Simulation summary

Compound	Space group	Method	Remark	Result
Cu2O (cuprous oxide)	Fm-3m, cubic	HSE	-	conventional cell volume (12 atoms) 134.4 Å³
NbMoRuIr5	Pmm2, orthorhombic	PET-OMAD-S (machine-learned potential)	-	conventional cell volume 114.8 Å³; number of atoms in the cell 8
tetragonal lithium metaborate	-	MACE-MPA-0 (machine-learned potential)	-	conventional cell volume (Z = 4) 118.8 Å³; volume per atom 7.427 Å³
Fe3RuAl8	Immm, orthorhombic	r²SCAN	-	conventional cell volume 306.9 Å³; number of atoms in the cell 24
Ba2NbSnO6	P4/mmm, tetragonal	SevenNet-0 (machine-learned potential)	-	conventional cell volume 147.9 Å³; number of formula units Z 1
zinc-blende SrO	F-43m	AM05	-	conventional cell volume (Z = 4) 171.4 Å³
NbTi3O8	C2/m, monoclinic	MACE-MPA-0 (machine-learned potential)	-	conventional cell volume (24 atoms) 267.9 Å³; volume per atom 11.16 Å³
HfNiSi2	Pmm2, orthorhombic	PET-MAD-S 1.6 (machine-learned potential)	-	conventional cell volume (Z = 4) 236.3 Å³; volume per atom 14.77 Å³
Hf2TiSnO8	P2	SevenNet-0 (machine-learned potential)	-	conventional cell volume (Z = 1) 143.4 Å³
Ta2W2S7Te	P3m1, trigonal	rev-vdW-DF2	-	conventional cell volume 231.4 Å³; number of formula units Z 1
CsErSe4	P4/nbm, tetragonal	GGA-PBEsol	not the ground state	conventional cell volume (12 atoms) 338.2 Å³
Ba3As6N8O6	P-3, trigonal	GGA-PBEsol	-	conventional cell volume (23 atoms) 338.0 Å³